Calculated properties

At the r2SCAN+rVV10 level, Y6Se2S3 (space group R-3m) (remark: the magnetic order is undecided) shows a net moment of 1.06 μB per formula unit.
According to r2SCAN+rVV10, Cs3TaSe5 (space group P63/m) has a net moment of 0.00 μB per formula unit.
At the r2SCAN+U level, ReVO4 (space group I41md, tetragonal) shows a net moment of 4.00 μB per formula unit.
According to HSE06+D3, In2MgTe4 (space group R-3m, rhombohedral) has a net moment of 0.00 μB per formula unit.